Simulation summary

compound, symmetry, theory, result
monoclinic strontium zinc tungstate, -, MACE-MPA-0 (machine-learned potential), unit cell volume 261.9 Å³; number of formula units Z 2
PPr₂Si, "Cmcm, #63", DFT-r2SCAN, unit cell volume 416.8 Å³; number of formula units Z 4; volume per atom 26.05 Å³
AgCdTeI, P3m1, r2SCAN+rVV10, unit cell volume (4 atoms) 139.1 Å³
lithium indate, "I4₁/amd, #141", DFT-PBEsol, unit cell volume (16 atoms) 174.5 Å³
rhodium monogermanide, "F4̄3m, #216", PET-OMat-S (machine-learned potential), unit cell volume 167.7 Å³; number of atoms in the cell 8
Zn2GeHfO6, R3, DFT-PBEsol, unit cell volume (hexagonal axes) 319.5 Å³; number of formula units Z 3; volume per atom 10.65 Å³
TeSO4, Cc, r2SCAN+rVV10, unit cell volume (24 atoms) 346.3 Å³
alpha-germanium(II) sulfide, "Pnma, #62", DFT-PBEsol, unit cell volume 156.5 Å³; number of formula units Z 4
half-Heusler PtSnTi, "F4̄3m, #216", OFR2, unit cell volume (12 atoms) 233.6 Å³
zinc diarsenide, "P4₁2₁2, #92", r2SCAN+rVV10, unit cell volume 552.0 Å³; number of formula units Z 8; volume per atom 23.00 Å³
beta-tin germanium, "I4₁/amd, #141", DFT-PBE, unit cell volume 77.25 Å³; number of atoms in the cell 4; volume per atom 19.31 Å³
Ca₃O₅Ti, "P2₁/m, #11", DFT-r2SCAN, unit cell volume (Z = 8) 1023 Å³
Föppl-structure dilithium peroxide, -, SevenNet-l3i5 (machine-learned potential), unit cell volume (8 atoms) 67.54 Å³
Mg₃ScZr₃, "Cmcm, #63", PET-MAD-S 1.6 (machine-learned potential), unit cell volume 651.1 Å³; number of atoms in the cell 28
BaPbTiSe4, P21/m, DFT-r2SCAN, unit cell volume (Z = 2) 429.3 Å³
γ-bismuth tungsten oxide, -, HSE06+D3, unit cell volume 477.4 Å³; number of atoms in the cell 36; volume per atom 13.26 Å³
MgO₆Pt₃, "Cmmm, #65", DFT-r2SCAN, unit cell volume (20 atoms) 224.0 Å³
Rh₅V, "Amm2, #38", DFT-PBEsol, unit cell volume 160.1 Å³; number of atoms in the cell 12; volume per atom 13.34 Å³
O₁₀Ru₃Sr₂, "C2, #5", DFT-r2SCAN, unit cell volume (Z = 2) 398.1 Å³
calcium wolframate, "I4₁/a, #88", DFT-r2SCAN, unit cell volume 314.1 Å³; number of atoms in the cell 24; volume per atom 13.09 Å³
Li2ScO2F, P-3m1, DFT-r2SCAN, unit cell volume (Z = 1) 57.66 Å³; volume per atom 9.610 Å³
Cr₂PdTe₆, "P3̄1m, #162", r2SCAN+rVV10, unit cell volume 233.3 Å³; number of atoms in the cell 9
Na₂Nb₂O₃Te₃, "R3m, #160", MACE-MPA-0 (machine-learned potential), unit cell volume (hexagonal axes) 646.5 Å³; number of formula units Z 3; volume per atom 21.55 Å³
Cu₅Pt, "P2/m, #10", EAM (force field), unit cell volume (Z = 1) 70.68 Å³